Q: What does r2SCAN shifted to the HSE06 gap give for alpha-KB$_3$H$_8$?
A: The long-wavelength refractive index is 1.60, the clamped-ion dielectric permittivity ε(∞) is 2.57, the n at 589 nm is 1.62, the Δn(λ → ∞) is 0.083, the birefringence at a wavelength of 589 nm is 0.089 and the Abbe coefficient is 48.

Q: What does r2SCAN+rVV10 shifted to the HSE06 gap give for FrAuCl4 (space group C2/c)?
A: The long-wavelength refractive index is 1.92, the clamped-ion dielectric permittivity ε(∞) is 3.67, the n at 589 nm is 2.00, the Δn(λ → ∞) is 0.256, the birefringence at a wavelength of 589 nm is 0.324 and the Abbe coefficient is 12.

Task: estimate the r2SCAN+rVV10 shifted to the HSE06 gap result for monoclinic Po1 S2 (space group C2/m).
Answer: long-wavelength refractive index 3.46, clamped-ion dielectric permittivity ε(∞) 11.9, n at 589 nm 4.60, Δn(λ → ∞) 1.029, birefringence at a wavelength of 589 nm 1.821 and direct absorption onset at α = 1 μm⁻¹ 2.17 eV

Q: What does r2SCAN+rVV10 shifted to the HSE06 gap give for trigonal Cl6 In1 Li1 Pb1 (space group P-31c)?
A: The long-wavelength refractive index is 1.92, the clamped-ion dielectric permittivity ε(∞) is 3.68, the n at 589 nm is 1.97, the Δn(λ → ∞) is 0.002, the birefringence at a wavelength of 589 nm is 0.002 and the Abbe coefficient is 24.

Q: What does r2SCAN+rVV10 shifted to the HSE06 gap give for orthorhombic Br7 La2 Rb1 (space group Cmmm)?
A: The long-wavelength refractive index is 1.79, the clamped-ion dielectric permittivity ε(∞) is 3.20, the n at 589 nm is 1.83, the Δn(λ → ∞) is 0.042, the birefringence at a wavelength of 589 nm is 0.048 and the Abbe coefficient is 26.

Task: estimate the r2SCAN shifted to the HSE06 gap result for Na2AgUS4 (space group P2/m).
Answer: long-wavelength refractive index 2.58, clamped-ion dielectric permittivity ε(∞) 6.64, n at 589 nm 3.06, Δn(λ → ∞) 0.535, birefringence at a wavelength of 589 nm 0.994 and direct absorption onset at α = 1 μm⁻¹ 1.28 eV

Task: estimate the r2SCAN shifted to the HSE06 gap result for cubic F6 Hg1 K2 Mg1 (space group Fm-3m).
Answer: long-wavelength refractive index 1.48, clamped-ion dielectric permittivity ε(∞) 2.19, n at 589 nm 1.49, Abbe coefficient 67, direct absorption onset at α = 1 μm⁻¹ 6.08 eV and calculated E$_{onset}$ − E$_g$ 0.93 eV

Q: What does r2SCAN+rVV10 shifted to the HSE06 gap give for orthorhombic K1 Na2 P1 (space group Pmmn)?
A: The long-wavelength refractive index is 2.53, the clamped-ion dielectric permittivity ε(∞) is 6.40, the n at 589 nm is 2.87, the Δn(λ → ∞) is 0.178, the birefringence at a wavelength of 589 nm is 0.412 and the direct absorption onset at α = 1 μm⁻¹ is 1.11 eV.

Task: estimate the r2SCAN+rVV10 shifted to the HSE06 gap result for RbAgCl2 (space group Cmcm).
Answer: long-wavelength refractive index 1.74, clamped-ion dielectric permittivity ε(∞) 3.02, n at 589 nm 1.77, Δn(λ → ∞) 0.042, birefringence at a wavelength of 589 nm 0.043 and Abbe coefficient 30

Task: estimate the r2SCAN shifted to the HSE06 gap result for monoclinic Cu1 Li1 S3 Sn1 (space group P2$_1$/m).
Answer: long-wavelength refractive index 2.73, clamped-ion dielectric permittivity ε(∞) 7.46, n at 589 nm 3.18, Δn(λ → ∞) 0.575, birefringence at a wavelength of 589 nm 1.249 and direct absorption onset at α = 1 μm⁻¹ 1.19 eV

Measurements on CrO3 (Ama2) find a refractive index of 1.874 (film, at 564 nm).
Q: What does r2SCAN+rVV10 shifted to the HSE06 gap give for CrO3 (space group P21/c)?
A: The long-wavelength refractive index is 2.14, the clamped-ion dielectric permittivity ε(∞) is 4.59, the n at 589 nm is 2.25, the Δn(λ → ∞) is 0.065, the birefringence at a wavelength of 589 nm is 0.091 and the Abbe coefficient is 13.

Q: What does r2SCAN shifted to the HSE06 gap give for orthorhombic Ba2 O5 Sc1 Y1 (space group Cmc2$_1$)?
A: The long-wavelength refractive index is 1.94, the clamped-ion dielectric permittivity ε(∞) is 3.76, the n at 589 nm is 1.98, the Δn(λ → ∞) is 0.028, the birefringence at a wavelength of 589 nm is 0.030 and the Abbe coefficient is 37.

Q: What does r2SCAN+U+rVV10 shifted to the HSE06 gap give for monoclinic Br4 F2 K2 W1 (space group C2/m)?
A: The long-wavelength refractive index is 1.87, the clamped-ion dielectric permittivity ε(∞) is 3.49, the n at 589 nm is 1.93, the Δn(λ → ∞) is 0.203, the birefringence at a wavelength of 589 nm is 0.257 and the direct absorption onset at α = 1 μm⁻¹ is 3.09 eV.

Task: estimate the r2SCAN+rVV10 shifted to the HSE06 gap result for alpha-Rb$_2$Te.
Answer: long-wavelength refractive index 1.98, clamped-ion dielectric permittivity ε(∞) 3.93, n at 589 nm 2.13, Δn(λ → ∞) 0.020, birefringence at a wavelength of 589 nm 0.027 and direct absorption onset at α = 1 μm⁻¹ 2.71 eV

Task: estimate the r2SCAN shifted to the HSE06 gap result for monoclinic In1 O6 P1 Zn2 (space group C2/c).
Answer: long-wavelength refractive index 1.80, clamped-ion dielectric permittivity ε(∞) 3.25, n at 589 nm 1.83, Δn(λ → ∞) 0.037, birefringence at a wavelength of 589 nm 0.038 and Abbe coefficient 44

Q: What does r2SCAN+rVV10 shifted to the HSE06 gap give for LiTlZrCl6 (space group P-31c)?
A: The long-wavelength refractive index is 1.87, the clamped-ion dielectric permittivity ε(∞) is 3.51, the n at 589 nm is 1.93, the Δn(λ → ∞) is 0.027, the birefringence at a wavelength of 589 nm is 0.035 and the Abbe coefficient is 20.